Calculated properties

[DFT (r2SCAN)] RbNbTe2 (space group P-6m2): Fröhlich-model mass m* of valence-band holes = 0.69 m₀, electron Fröhlich mass = 0.75 m₀
[DFT (r2SCAN)] zinc blende Ge0.5Si0.5: Fröhlich-model mass m* of valence-band holes = 0.30 m₀, electron Fröhlich mass = 0.32 m₀
[DFT (r2SCAN)] Cu2InBS4 (space group I-4): Fröhlich-model mass m* of valence-band holes = 1.1 m₀, electron Fröhlich mass = 0.23 m₀
[DFT (r2SCAN)] CaIn2O4 (space group Fd-3m): Fröhlich-model mass m* of valence-band holes = 3.5 m₀, electron Fröhlich mass = 0.32 m₀
[DFT (r2SCAN)] delafossite CuScO2 (space group R-3m): Fröhlich-model mass m* of valence-band holes = 2.5 m₀, electron Fröhlich mass = 0.83 m₀